{"compound": "GaBi", "space_group": "Pm-3m", "method": "PBEsol", "conventional cell volume [Å³]": 49.11, "number of atoms in the cell": 2}
{"compound": "Ti2SiGeO8", "space_group": "Imm2", "method": "r2SCAN", "conventional cell volume [Å³]": 228.1, "number of atoms in the cell": 24, "volume per atom [Å³]": 9.506}
{"compound": "MgCdZn2Te3S", "space_group": "Cm", "method": "LDA", "conventional cell volume [Å³]": 442.3, "number of atoms in the cell": 16}
{"compound": "AlB2N3", "space_group": "P63/mmc", "method": "rev-vdW-DF2", "conventional cell volume [Å³]": 137.1, "number of atoms in the cell": 12, "volume per atom [Å³]": 11.42}
{"compound": "HgTa2O6", "space_group": "Pbcn", "method": "r2SCAN", "conventional cell volume (Z = 4) [Å³]": 467.6}
{"compound": "CoRhAs2", "space_group": "Pmn21", "method": "r2SCAN", "conventional cell volume [Å³]": 115.8, "number of atoms in the cell": 8}
{"compound": "RuNi3Cu3Al", "space_group": "R3m", "method": "PBEsol", "conventional cell volume (hexagonal axes, 24 atoms) [Å³]": 277.3}
{"compound": "ordered Hf0.5Zr0.5S2", "space_group": "Pc", "method": "MACE-MPA-0+D3(BJ) (machine-learned potential)", "conventional cell volume (12 atoms) [Å³]": 230.7}
{"compound": "TaCoIr", "space_group": "P63/mmc", "method": "r2SCAN", "conventional cell volume (Z = 2) [Å³]": 82.69}
{"compound": "MnNiSn4", "space_group": "I422", "method": "MACE-MPA-0 (machine-learned potential)", "conventional cell volume (12 atoms) [Å³]": 239.7}
{"compound": "FeCo9", "space_group": "P-6m2", "method": "MEAM (force field)", "conventional cell volume (Z = 1) [Å³]": 111.2}
{"compound": "brannerite-type CuV2O6", "space_group": "C2/m", "method": "PBEsol", "remark": "doubtful: the cells may differ in a second way, such as a distortion that only some of them made, so their differences needn't come from the stated change", "conventional cell volume [Å³]": 194.3, "number of atoms in the cell": 18}